With PBEsol with the coupling to phonons, we obtain for Al<sub>4</sub>CaLi (R-3m) a γ of 10.67 mJ/(mol K²).
With PBEsol with the coupling to phonons, we obtain for AsRhZr<sub>4</sub> (I422) a γ of 16.00 mJ/(mol K²).
With PBEsol with the coupling to phonons, we obtain for BaBi<sub>4</sub>La<sub>3</sub> (Pm-3m) a γ of 14.38 mJ/(mol K²).
Calculations on Al<sub>3</sub>CuGe<sub>2</sub>Sc<sub>3</sub> (P-62m) with PBEsol with the coupling to phonons yield a γ of 13.40 mJ/(mol K²).